Within r2SCAN+U, NaCaPuBr$_{6}$ (#163) is found to have a mean atoms-in-molecules (AIM) charge on Na of 0.89 e, a mean atoms-in-molecules (AIM) charge on Ca of 1.57 e, a mean atoms-in-molecules (AIM) charge on Pu of 1.96 e and a mean atoms-in-molecules (AIM) charge on Br of -0.74 e.
Within DFT-r2SCAN, BaCuIn$_{2}$ (#63) is found to have a formation energy per atom of -0.40 eV atom⁻¹.
Within DFT-r2SCAN, a neutral Ti vacancy (V$_{Ti}$) in Zr$_{3}$Ti$_{2}$Ga$_{3}$ (#193) (Ti-rich) is found to have a formation energy before geometry optimization of 3.30 eV and a change in net magnetic moment of -1.8 μB.
C$_{3}$H$_{9}$F$_{6}$N$_{3}$O$_{2}$V$_{2}$ (#17) was studied in r2SCAN+U+rVV10, where its n(N 2p) per atom summed over filled states equals 3.6, its VBM-referenced center of mass of the occupied N 2p partial DOS equals -7.10 eV, its n(H 1s) per atom summed over filled states equals 0.5, its VBM-referenced center of mass of the occupied H 1s partial DOS equals -7.73 eV, its n(F 2p) per atom summed over filled states equals 5.6 and its VBM-referenced center of mass of the occupied F 2p partial DOS equals -4.60 eV.